First-principles data

Q: What does HSE12s+SOC give for RbLiPb2S3 [Cm]?
A: The unit cell volume (14 atoms) is 452.2 Å³.

Task: estimate the HSE06 result for SnVO4 [Cmmm].
Answer: unit cell volume (Z = 2) 129.7 Å³ and volume per atom 10.81 Å³

Task: estimate the r²SCAN result for K2ReN3 [Cmcm].
Answer: unit cell volume 489.4 Å³ and number of atoms in the cell 24

Q: What does HSE03 give for AgLa [Pm-3m, no. 221]?
A: The unit cell volume (Z = 1) is 56.55 Å³.

Q: What does PET-MAD-S 1.6 (machine-learned potential) give for Al4PAs3 [Cm]?
A: The unit cell volume is 356.9 Å³ and the number of atoms in the cell is 16.

Task: estimate the LDA+U result for Hf₂TiO₆ [C2/m, no. 12].
Answer: unit cell volume (Z = 2) 237.3 Å³ and volume per atom 13.18 Å³

Q: What does GGA-PBE give for L10-ordered MnIr?
A: The unit cell volume is 26.51 Å³, the number of atoms in the cell is 2 and the volume per atom is 13.25 Å³.

Task: estimate the r2SCAN+D3 result for LiCl·6H₂O [P-1, no. 2].
Answer: unit cell volume (Z = 1) 166.8 Å³

Task: estimate the RPBE result for ordered Hg₀.₅Zn₀.₅Se₀.₅Te₀.₅ [P3m1, no. 156].
Answer: unit cell volume (4 atoms) 125.1 Å³

Q: What does HSE06+D3 give for InBr [I41/amd]?
A: The unit cell volume (Z = 8) is 492.2 Å³ and the volume per atom is 30.76 Å³.

Task: estimate the SevenNet-l3i5 (machine-learned potential) result for TiSi3O8 [P2/m].
Answer: unit cell volume 104.3 Å³, number of formula units Z 1 and volume per atom 8.688 Å³

Q: What does SevenNet-l3i5 (machine-learned potential) give for Sc₂Fe₂CoAl [C2/m, no. 12]?
A: The unit cell volume (12 atoms) is 175.5 Å³ and the volume per atom is 14.63 Å³.

Q: What does r²SCAN give for AgAuCuTaTe4 [P222]?
A: The unit cell volume (Z = 1) is 240.8 Å³.

Q: What does PET-OMat-S (machine-learned potential) give for Hf3ZrC2N2 [P4/mmm]?
A: The unit cell volume (8 atoms) is 97.77 Å³.

Task: estimate the GGA-PBEsol result for B1 MgSe.
Answer: unit cell volume 162.0 Å³ and number of atoms in the cell 8

Q: What does PET-MAD-S 1.6 (machine-learned potential) give for PdPtF₆ [R-3, no. 148]?
A: The unit cell volume (hexagonal axes, 24 atoms) is 325.8 Å³.

Task: estimate the GGA-PBEsol result for Ba₃GaO [Pm-3m, no. 221].
Answer: unit cell volume (5 atoms) 152.7 Å³

Task: estimate the r²SCAN result for Ho₂Ni₃B₆ [Cmmm, no. 65].
Answer: unit cell volume (Z = 2) 227.7 Å³ and volume per atom 10.35 Å³

Task: estimate the LDA result for fluorite TiO2 [Fm-3m].
Answer: unit cell volume 106.8 Å³ and number of atoms in the cell 12

Q: What does r²SCAN give for Sr₄AuZn₃ [Pmm2, no. 25]?
A: The unit cell volume is 246.8 Å³, the number of formula units Z is 1 and the volume per atom is 30.85 Å³.

Q: What does r²SCAN give for BePo [P63mc]?
A: The unit cell volume is 101.1 Å³ and the number of formula units Z is 2.

Task: estimate the LDA result for hcp K [P6₃/mmc, no. 194].
Answer: unit cell volume 125.5 Å³ and number of atoms in the cell 2

Task: estimate the r²SCAN result for Li₃Pd₄Pb [P4/mmm, no. 123].
Answer: unit cell volume (8 atoms) 117.8 Å³

Task: estimate the vdW-DF-cx result for IrPd₅Si₃ [I-4m2, no. 119].
Answer: unit cell volume 273.0 Å³ and number of formula units Z 2